{"formula": "orthorhombic Ba2Cu2In", "sg": "No. 71", "xc": "GGA-PBEsol", "unit cell volume [Å³]": 266.4, "number of atoms in the cell": 10, "volume per atom [Å³]": 26.64}
{"formula": "NaReF6", "sg": "Fm-3m", "xc": "SCAN+rVV10", "unit cell volume (32 atoms) [Å³]": 553.5}